Simulation summary

VOF (P21/c)
functional: CHGNet 0.3.0 (machine-learned potential)
unit-cell volume: 130.2 Å³
number of atoms in the cell: 12